HfRhPtCu in Pmmm by r2SCAN meta-GGA → conventional cell volume 59.88 Å³, number of formula units Z 1